DFT results

formula  case  method  remark  result
P_Ge at the NiGe(212)/Ge(001) interface  at a coverage of 1.55 × 10¹⁴ atoms cm⁻²  HSE06  the contact is strongly strained; an idealized interface; the same calculation in r2SCAN failed its lab check  energy on the substitutional site in the interior of Ge relative to the main interface site 1.16 eV; E_rel (substitutional, Ge atomic layer 3, main interface site = 0) 0.41 eV; E_rel (Ge site, NiGe atomic layer 2, main interface site = 0) 0.00 eV; E(Ge site, bulk NiGe) − E(main interface site) 0.23 eV
platinum substitution for cobalt at the CoSi2(110)/Si(110) interface  at a coverage of 1.59 × 10¹⁴ atoms cm⁻²  HSE06  the contact is strongly strained; an idealized interface; the same calculation in r2SCAN failed its lab check  site energy w.r.t. the main interface site (substituting for Co, 1st CoSi2 atomic layer) 0.00 eV; E(Co site, bulk CoSi2) − E(main interface site) 0.06 eV
Si-on-Ga substitutional defect at the interface of InAs on (001)-oriented GaSb  at a coverage of 1.33 × 10¹⁴ atoms cm⁻²  r2SCAN  -  E(Ga site, bulk GaSb) − E(main interface site) 0.04 eV; energy change on moving the impurity from the main interface site to the gallium site in the eighth atomic layer of GaSb 0.04 eV; site energy w.r.t. the main interface site (substituting for Ga, 4th GaSb atomic layer) 0.03 eV; E_rel (Ga site, GaSb atomic layer 2, main interface site = 0) 0.00 eV
Ge_Si at the TaSi2(10-10)/Si(001) interface  at a coverage of 1.12 × 10¹⁴ atoms cm⁻²  HSE06  the contact is strongly strained; an idealized interface; the same calculation in r2SCAN failed its lab check  energy on the substitutional site in the interior of Si relative to the main interface site 0.06 eV; E_rel (substitutional, Si atomic layer 3, main interface site = 0) 0.04 eV; E_rel (substitutional, Si atomic layer 2, main interface site = 0) 0.00 eV; E(Si site, 1st atomic layer of Si) − E(main interface site) 0.04 eV; E(Si site, bulk TaSi2) − E(main interface site) 0.60 eV
NiGe(010)/Ge(001) interface with Pt substituted for Ni  at a coverage of 1.55 × 10¹⁴ atoms cm⁻²  HSE06  an idealized interface; the same calculation in r2SCAN failed its lab check  E_rel (Ni site, NiGe atomic layer 2, main interface site = 0) 0.00 eV; E(Ni site, bulk NiGe) − E(main interface site) 0.36 eV
Sb impurity on the Ge site at the Al(001)/Ge(001) interface  at a coverage of 1.55 × 10¹⁴ atoms cm⁻²  r2SCAN  an idealized interface; this method failed its lab check  energy on the substitutional site in the interior of Ge relative to the main interface site 0.90 eV; relative energy ΔE (Ge site, Ge atomic layer 6, main interface site = 0) 0.64 eV; E_rel (substitutional, Ge atomic layer 3, main interface site = 0) 0.31 eV; E_rel (substitutional, Ge atomic layer 2, main interface site = 0) 0.13 eV; E(Ge site, 1st atomic layer of Ge) − E(main interface site) 0.00 eV; energy on the substitutional site in the interior of Al relative to the main interface site 1.20 eV
In_Si at the Sc3Si5(11-20)/Si(001) interface  at a coverage of 1.12 × 10¹⁴ atoms cm⁻²  r2SCAN  an idealized interface; this method failed its lab check  energy on the substitutional site in the interior of Si relative to the main interface site 0.98 eV; ΔE (substituting for Si in Si atomic layer 7, with respect to the main interfacial site) 0.83 eV; E_rel (substitutional, Si atomic layer 3, main interface site = 0) 0.34 eV; E_rel (substitutional, Si atomic layer 2, main interface site = 0) 0.04 eV; E(Si site, 1st atomic layer of Si) − E(main interface site) 0.00 eV; energy change on moving from the main interface site to an interstitial site in the interface -0.02 eV
C in place of As or P at the interface of In0.5Ga0.5P on GaAs(001)  1.56×10¹⁴ per cm²  r2SCAN  -  E(As site, bulk GaAs) − E(main interface site) 0.01 eV; energy at the As site in the seventh atomic layer of GaAs relative to the main interface site 0.01 eV; energy of the impurity replacing As in the third atomic layer of GaAs with respect to the main interface site 0.03 eV; site energy w.r.t. the main interface site (substituting for As, 1st GaAs atomic layer) 0.00 eV; E_rel (P site, In0.5Ga0.5P atomic layer 2, main interface site = 0) 0.06 eV; E(P site, bulk In0.5Ga0.5P) − E(main interface site) 0.20 eV